{"formula": "matlockite-type BaClF", "sg": "P4/nmm", "xc": "revPBE+D3", "longitudinal sound speed cl [km/s]": 3.83, "transverse speed of sound [km/s]": 2.04, "Debye temperature θD [K]": 236}